Calculated properties

r2SCAN+SOC predicts that ZrAl3-type Pd3In [I4/mmm, no. 139] has a volume of the unit cell of 255.5 Å³, a number of atoms in the cell of 16 and a volume per atom of 15.97 Å³.

DFT-PBE predicts that rock-salt BaTe [Fm-3m, no. 225] has a cell volume V (Z = 4) of 352.5 Å³ and a volume per atom of 44.06 Å³.

DFT-PBE gives MgCd3Te4 [Cm] a cell volume V of 568.7 Å³ and a number of formula units Z of 2.

DFT (r2SCAN) gives rhombohedral Na3MoO3F3 [R3, no. 146] a unit cell volume (hexagonal axes) of 393.6 Å³ and a number of atoms in the cell of 30.

DFT-PBEsol predicts that trigonal In2GaP3 [P3m1, no. 156] has a unit-cell volume of 141.7 Å³, a number of atoms in the cell of 6 and a volume per atom of 23.61 Å³.

PBE+D3 gives trigonal EuZn2P2 [P-3m1, no. 164] a unit-cell volume of 94.55 Å³ and a number of atoms in the cell of 5.

DFT (r2SCAN) gives CrB-type ScSi a cell volume of 144.6 Å³, a number of atoms in the cell of 8 and a volume per atom of 18.07 Å³.

DFT (r2SCAN) predicts that tetragonal V2WAl [P4/mmm, no. 123] has a unit cell volume (4 atoms) of 57.56 Å³.